## SrFePoO₆ [No. 5]
r2SCAN+U results
Fe-site μ_spin magnitude (incl. SOC): 3.34 μB
net spin moment μS from a spin-orbit calculation: 4.00 μB per formula unit

## UNi₄Zn [No. 216]
r2SCAN meta-GGA results
U-site μ_spin magnitude (incl. SOC): 1.16 μB
Ni-site μ_spin magnitude (incl. SOC): 0.12 μB

## Li₃PuS₄ [No. 13]
r2SCAN meta-GGA results
Pu-site μ_spin magnitude (incl. SOC): 3.20 μB

## Rb4UBr7 [C2/m]
r2SCAN+U results
U-site μ_spin magnitude (incl. SOC): 2.65 μB
net spin moment μS from a spin-orbit calculation: 2.90 μB per formula unit

## Tl₂PbNpS₄ [No. 10]
r2SCAN+rVV10 results
Np-site μ_spin magnitude (incl. SOC): 2.80 μB

## CsCoSbCl₆ [No. 149]
r2SCAN+U+rVV10 results
Co-site μ_spin magnitude (incl. SOC): 2.68 μB
net spin moment μS from a spin-orbit calculation: 3.00 μB per formula unit

## Eu₆NpO₁₂ [No. 148]
r2SCAN meta-GGA results
Eu-site μ_spin magnitude (incl. SOC): 5.92 μB
Np-site μ_spin magnitude (incl. SOC): 0.96 μB
O-site μ_spin magnitude (incl. SOC): 0.11 μB
net spin moment μS from a spin-orbit calculation: 36.78 μB per formula unit

## Pu6P5Cl [C2/m]
r2SCAN meta-GGA results
Pu-site μ_spin magnitude (incl. SOC): 4.52 μB
net spin moment μS from a spin-orbit calculation: 0.20 μB per formula unit

## NpOsPN [No. 129]
r2SCAN meta-GGA results
Np-site μ_spin magnitude (incl. SOC): 2.44 μB
N-site μ_spin magnitude (incl. SOC): 0.20 μB
net spin moment μS from a spin-orbit calculation: 2.69 μB per formula unit

## Cu₂V₃W(PO₄)₆ [No. 1]
r2SCAN+U results
W-site μ_spin magnitude (incl. SOC): 0.39 μB
net spin moment μS from a spin-orbit calculation: 4.98 μB per formula unit

## RbK₂NpS₄ [No. 10]
r2SCAN+rVV10 results
Np-site μ_spin magnitude (incl. SOC): 2.20 μB
S-site μ_spin magnitude (incl. SOC): 0.10 μB

## HfCrSi [No. 189]
r2SCAN meta-GGA results
Hf-site μ_spin magnitude (incl. SOC): 0.23 μB
Cr-site μ_spin magnitude (incl. SOC): 2.08 μB
net spin moment μS from a spin-orbit calculation: 1.75 μB per formula unit

## RhV2Te6 [C2/m]
r2SCAN+rVV10 results
V-site μ_spin magnitude (incl. SOC): 1.55 μB

## U2NpO6 [P-3m1]
r2SCAN+U results
U-site μ_spin magnitude (incl. SOC): 1.60 μB
Np-site μ_spin magnitude (incl. SOC): 2.59 μB
net spin moment μS from a spin-orbit calculation: 6.65 μB per formula unit

## KAgPuS₃ [No. 63]
r2SCAN+rVV10 results
Pu-site μ_spin magnitude (incl. SOC): 3.90 μB

## NiAu₂F₈ [No. 14]
r2SCAN+U results
Ni-site μ_spin magnitude (incl. SOC): 1.74 μB

## Ra₂CmF₈ [No. 12]
r2SCAN meta-GGA results
Cm-site μ_spin magnitude (incl. SO coupling): 5.36 μB
net spin moment μS from a spin-orbit calculation: 5.83 μB per formula unit

## AlCrTe₄ [No. 10]
r2SCAN+rVV10 results
Cr-site μ_spin magnitude (incl. SOC): 2.99 μB

## YTaGe [No. 139]
r2SCAN meta-GGA results
Y-site μ_spin magnitude (incl. SOC): 0.18 μB

## Ca2MnTaO6 [P21/m]
r2SCAN+U results
Mn-site μ_spin magnitude (incl. SOC): 3.39 μB

## FrGdCdTe3 [Cmcm]
r2SCAN+rVV10 results
Gd-site μ_spin magnitude (incl. SOC): 6.99 μB